compound; symmetry; system; theory; remark; result
SiBr2F10; P21/c, no. 14; -; r²SCAN+rVV10; -; "energy above hull 2 meV/atom; cohesive energy 3.18 eV/atom; density 3.53 g/cm³"
C9H20Cl2N2O5Pt; P-1; -; r²SCAN+rVV10; -; "electron density of states mass 3.1 m_e; effective density of conduction states at 300 K 1.3e+20 per cm³; distance to the next conduction band 0.04 eV; hole density of states mass 15 m_e; effective density of valence states at 300 K 1.5e+21 per cm³; distance to the next valence band 0.05 eV"
SrHfF6; P21/c, no. 14; holes; HSE06 + SOC; The holes are so heavy that they may hop rather than move in bands, which the calculation assumes; "Seebeck coefficient at 900 K (doping 1e+18 per cm³) 915 μV/K; Seebeck coefficient at 900 K (doping 1e+19 per cm³) 716 μV/K; Seebeck coefficient at 900 K (doping 1e+20 per cm³) 518 μV/K; Seebeck coefficient at 900 K (doping 1e+21 per cm³) 319 μV/K"
CaCo2SbN; Cmcm, no. 63; -; r²SCAN + SOC; -; "orbital moments (spins along c, Co) 0.069 μB; orbital moments (spins along b, Co) 0.044 μB"
ZnAlSbTe; R3m, no. 160; -; rSCAN; doubtful: it includes the strain energy of another functional's geometry; energy of formation -0.41 eV/atom
CaAu7; Fm-3m, no. 225; -; r²SCAN; -; "absorption of a small sphere in water (400 to 700 nm) 32 μm²/μm³; absorption of a small sphere in water (700 to 1350 nm) 2.9 μm²/μm³"
melt-quenched amorphous Si23.6Sr11.2Al5.2O47.4N12.6; -; -; a learned potential; -; "density 3.190 g/cm³; number density 70.618 atoms/nm³; mean coordination of the cations 4.860"
CaPdAl; Pbcm, no. 57; -; r²SCAN; -; "plasma frequency 3.84 eV; rms Fermi velocity 5.80 ×10⁵ m/s; resistivity times mean free path 21.0 ×10⁻¹⁶ Ω m²; lowest plasma frequency 2.41 eV; highest plasma frequency 5.03 eV; resistivity times mean free path along best axis 13.8 ×10⁻¹⁶ Ω m²"
Na2UO2(BO3); Cmcm, no. 63; (001) facet, outermost layer half a layer of Na, subsurface O, from the bulk band edges; r²SCAN+U; -; surface electron affinity 1.74 eV
(001)-oriented PdAu2Cu2Zn2 surface; C2/m, no. 12; 6.3 Å thick film; GGA-PBEsol; -; surface energy 1.56 J/m2
Zr8C3P2N3; P-3m1, no. 164; -; r²SCAN; -; "nearest neighbours (Zr–C) 2.29 Å; nearest neighbours (Zr–N) 2.30 Å; nearest neighbours (Zr–P) 2.63 Å"
ScAl5N6; P-4m2; +0.8% biaxial strain in the (110) plane; PET-MAD-S 1.6 (machine-learned potential); -; volume 11.1 Å³/atom
alacranite (As8S9); P2/c, no. 13; -; r²SCAN+rVV10; -; net moment 0.00 μB/atom
AgZn2F5; Cmcm, no. 63; holes; HSE06 + SOC; -; "Seebeck coefficient at 600 K (doping 1e+18 per cm³) 808 μV/K; Seebeck coefficient at 600 K (doping 1e+19 per cm³) 609 μV/K; Seebeck coefficient at 600 K (doping 1e+20 per cm³) 410 μV/K; Seebeck coefficient at 600 K (doping 1e+21 per cm³) 209 μV/K"
cubic antiperovskite Ba3SnO; -; -; r²SCAN + SOC; The undoped crystal's own electrons and holes change the coefficient by 10 μV/K or more up to 10¹⁹ per cm³ at 300 K, up to 10²⁰ at 600 K and up to 10²⁰ at 900 K, and the second set's often at heavier doping and lower temperature too. Those values hang on the overlap, and on giving electrons and holes the same relaxation time. r2SCAN can close a real gap. HSE06 gives these bands a gap of 0.04 eV; "undoped Seebeck coefficient (300 K) -3 μV/K; undoped Seebeck coefficient (600 K) 32 μV/K; undoped Seebeck coefficient (900 K) 38 μV/K"
CuSb; P21/m, no. 11; under 2 GPa; HSE; -; "density of states within about 0.2 eV of the Fermi level 0.320 states/eV per atom; mean Fermi velocity 11.67 10⁵ m/s"